Calculated properties

## Cd5S3Se3Zn (R3)
DFT-PBEsol results
volume of the unit cell (hexagonal axes, Z = 3): 910.9 Å³
volume per atom: 25.30 Å³

## zinc-blende GaP (F-43m)
DFT-PBEsol results
cell volume V: 160.6 Å³
number of atoms in the cell: 8
volume per atom: 20.07 Å³

## Be12Nb (I4/mmm)
DFT-r2SCAN results
cell volume V (26 atoms): 225.2 Å³

## Co6Ge6Mg (P6/mmm)
DFT-PBEsol results
unit-cell volume (Z = 1): 165.4 Å³